DFT results

r2SCAN meta-GGA run on Ca3ZrO5 (space group P-1) finished: unit-cell volume (18 atoms) = 259.0 Å³
DFT (PBEsol) run on cubic germanium telluride (space group Fm-3m, cubic) finished: unit-cell volume (Z = 4) = 204.6 Å³
DFT (PBEsol) run on LaFe₂Ge₂ (space group I4/mmm, tetragonal) finished: unit-cell volume = 166.6 Å³, number of formula units Z = 2
r2SCAN+D3(BJ) run on chalcopyrite silver aluminum sulfide finished: unit-cell volume = 334.2 Å³, number of formula units Z = 4